First-principles data

GeS4Zn2 [I-42m, no. 121] by a photodiode's simulation (drift-diffusion, with HSE06's gap and AMSET on r2SCAN's bands) → η × f_3dB 0.00 GHz, quantum efficiency η at λ = 580 nm 0.00 %